Ba1 Ca6 Sr2 (P4_2/mnm, No. 136) | r²SCAN | energy above hull (E_hull) 32 meV per atom | cohesive energy per atom 1.99 eV/atom | DOS(E_F) 1.31 per eV per atom | γ_band 27.81 mJ/(mol K²) | density 2.11 g/cm3
Cu1 Ir2 Rh1 (P4mm, No. 99) | r²SCAN | energy above hull (E_hull) 52 meV per atom | cohesive energy per atom 5.86 eV/atom | DOS(E_F) 0.69 per eV per atom | γ_band 6.44 mJ/(mol K²) | density 16.96 g/cm3 | ΔH_f (incl. SOC) 0.026 eV/atom
Au1 Ca4 Pd3 (Pmm2, No. 25) | r²SCAN | energy above hull (E_hull) 0.0 meV per atom | cohesive energy per atom 3.74 eV/atom | DOS(E_F) 0.35 per eV per atom | γ_band 6.56 mJ/(mol K²) | density 5.92 g/cm3 | ΔH_f (incl. SOC) -0.728 eV/atom
ZnHf3N2 (P63/mmc) | r²SCAN | energy above hull (E_hull) 104 meV per atom | cohesive energy per atom 6.31 eV/atom | DOS(E_F) 0.53 per eV per atom | γ_band 7.56 mJ/(mol K²) | density 12.29 g/cm3 | ΔH_f (incl. SOC) -1.290 eV/atom
pyrite-type silicon diarsenide (SiAs2) | r²SCAN | energy above hull (E_hull) 146 meV per atom | cohesive energy per atom 3.44 eV/atom | DOS(E_F) 0.15 per eV per atom | γ_band 1.05 mJ/(mol K²) | density 5.32 g/cm3; vs experiment: SiAs2 (Pbam): density = 4.3 g/cm³
Au1 Cu3 La2 (Fmmm, No. 69) | r²SCAN | energy above hull (E_hull) 12 meV per atom | cohesive energy per atom 4.23 eV/atom | DOS(E_F) 0.58 per eV per atom | γ_band 8.22 mJ/(mol K²) | density 8.50 g/cm3 | ΔH_f (incl. SOC) -0.410 eV/atom
Ir3 La1 P2 (C2/m, No. 12) | r²SCAN | energy above hull (E_hull) 38 meV per atom | cohesive energy per atom 6.28 eV/atom | DOS(E_F) 0.22 per eV per atom | γ_band 3.06 mJ/(mol K²) | density 13.07 g/cm3 | ΔH_f (incl. SOC) -0.911 eV/atom
Ba2 Ir3 O12 Rh1 (C2, No. 5) | r²SCAN | energy above hull (E_hull) 60 meV per atom | cohesive energy per atom 4.98 eV/atom | DOS(E_F) 0.49 per eV per atom | γ_band 20.9 mJ/(mol K²) | density 7.71 g/cm3 | ΔH_f (incl. SOC) -1.395 eV/atom
Cu1 Mn1 Ni1 Se3 (P2_1/m, No. 11) | r2SCAN+rVV10 | energy above hull (E_hull) 101 meV per atom | cohesive energy per atom 3.84 eV/atom | DOS(E_F) 0.45 per eV per atom | γ_band 6.36 mJ/(mol K²) | density 5.99 g/cm3
Mg3PtAl3Sn2 (P-62m) | r²SCAN | energy above hull (E_hull) 49 meV per atom | cohesive energy per atom 3.53 eV/atom | DOS(E_F) 0.15 per eV per atom | γ_band 3.15 mJ/(mol K²) | density 5.43 g/cm3 | ΔH_f (incl. SOC) -0.407 eV/atom
Ge2 Sr1 Zn2 (I4/mmm, No. 139) | r²SCAN | energy above hull (E_hull) 0.0 meV per atom | cohesive energy per atom 2.92 eV/atom | DOS(E_F) 0.17 per eV per atom | γ_band 1.95 mJ/(mol K²) | density 5.96 g/cm3
Ca3Y5 (P4/mmm) | r²SCAN | energy above hull (E_hull) 44 meV per atom | cohesive energy per atom 3.31 eV/atom | DOS(E_F) 0.54 per eV per atom | γ_band 10.08 mJ/(mol K²) | density 3.18 g/cm3
Ru3 Y2 Zn1 (R-3m, No. 166) | r²SCAN | energy above hull (E_hull) 1 meV per atom | cohesive energy per atom 5.12 eV/atom | DOS(E_F) 0.57 per eV per atom | γ_band 8.04 mJ/(mol K²) | density 8.51 g/cm3
Ga1 Zr3 (I4/mmm, No. 139) | r²SCAN | energy above hull (E_hull) 80 meV per atom | cohesive energy per atom 5.29 eV/atom | DOS(E_F) 0.83 per eV per atom | γ_band 7.84 mJ/(mol K²) | density 6.86 g/cm3
Co2 Cu1 Fe1 N1 (P4/mmm, No. 123) | r²SCAN | energy above hull (E_hull) 108 meV per atom | cohesive energy per atom 4.54 eV/atom | DOS(E_F) 0.58 per eV per atom | γ_band 6.85 mJ/(mol K²) | density 7.97 g/cm3
ZrTiCo11 (Imm2) | r²SCAN | energy above hull (E_hull) 26 meV per atom | cohesive energy per atom 4.91 eV/atom | DOS(E_F) 0.75 per eV per atom | γ_band 22.9 mJ/(mol K²) | density 8.33 g/cm3
Cu1 Fe1 Ti2 (P4/mmm, No. 123) | r²SCAN | energy above hull (E_hull) 30 meV per atom | cohesive energy per atom 4.64 eV/atom | DOS(E_F) 0.78 per eV per atom | γ_band 7.32 mJ/(mol K²) | density 6.43 g/cm3
TiAu3Zn2 (P4/mmm) | r²SCAN | energy above hull (E_hull) 18 meV per atom | cohesive energy per atom 3.31 eV/atom | DOS(E_F) 0.44 per eV per atom | γ_band 6.18 mJ/(mol K²) | density 13.23 g/cm3 | ΔH_f (incl. SOC) -0.341 eV/atom
VNi5Cu2 (I4/mmm) | r²SCAN | energy above hull (E_hull) 21 meV per atom | cohesive energy per atom 4.56 eV/atom | DOS(E_F) 0.52 per eV per atom | γ_band 9.84 mJ/(mol K²) | density 9.00 g/cm3
Ag2 In2 Ni1 Pd1 Zr2 (P-4m2, No. 115) | r²SCAN | energy above hull (E_hull) 77 meV per atom | cohesive energy per atom 4.20 eV/atom | DOS(E_F) 0.38 per eV per atom | γ_band 7.20 mJ/(mol K²) | density 9.19 g/cm3
C3 Ni5 Tb2 (P4/mbm, No. 127) | r²SCAN | energy above hull (E_hull) 0.0 meV per atom | DOS(E_F) 0.28 per eV per atom | γ_band 6.6 mJ/(mol K²) | density 8.45 g/cm3
La8 Pt1 Zn2 (C2/m, No. 12) | r²SCAN | energy above hull (E_hull) 40 meV per atom | cohesive energy per atom 3.99 eV/atom | DOS(E_F) 0.96 per eV per atom | γ_band 24.8 mJ/(mol K²) | density 7.05 g/cm3 | ΔH_f (incl. SOC) -0.342 eV/atom
Al1 C2 In1 Nb4 (P-6m2, No. 187) | r²SCAN | energy above hull (E_hull) 6 meV per atom | cohesive energy per atom 6.42 eV/atom | DOS(E_F) 0.44 per eV per atom | γ_band 8.32 mJ/(mol K²) | density 7.34 g/cm3
Ba1 Co3 Ni1 O8 (R-3m, No. 166) | r²SCAN | energy above hull (E_hull) 0.0 meV per atom | cohesive energy per atom 4.91 eV/atom | DOS(E_F) 0.10 per eV per atom | γ_band 3.0 mJ/(mol K²) | density 4.94 g/cm3